DFT results

GaZr₃ (#221) by r²SCAN → volume of the unit cell 81.92 Å³, number of atoms in the cell 4
Mn₃V₈W (#115) by PBEsol → volume of the unit cell (12 atoms) 156.4 Å³
CsCl-type InRh by MACE-MPA-0 (machine-learned potential) → volume of the unit cell (Z = 1) 33.95 Å³
O₄SiSn (#14) by PBE → volume of the unit cell 121.7 Å³, number of formula units Z 2
cubic Laves phase Cr₂Ta by SevenNet-l3i5 (machine-learned potential) → volume of the unit cell (24 atoms) 334.3 Å³
V2Pt (Fmmm) by r2SCAN+rVV10 → volume of the unit cell 166.0 Å³, number of formula units Z 4
BrCl₂Cs (#166) by PBEsol → volume of the unit cell (hexagonal axes, Z = 3) 384.7 Å³
CuCl (I41/amd) by PBE+D3(BJ) → volume of the unit cell (Z = 8) 324.2 Å³
Cd₃HgSTe₃ (#160) by r²SCAN → volume of the unit cell (hexagonal axes) 784.8 Å³, number of formula units Z 3, volume per atom 32.70 Å³
Mo₄Nb₄W₃ (#12) by r²SCAN → volume of the unit cell 361.7 Å³, number of atoms in the cell 22
Al₂As₅GaIn₂ (#5) by PET-OMat-S (machine-learned potential) → volume of the unit cell 516.0 Å³, number of atoms in the cell 20
wakefieldite (O₄VY) by r²SCAN → volume of the unit cell 320.1 Å³, number of formula units Z 4, volume per atom 13.34 Å³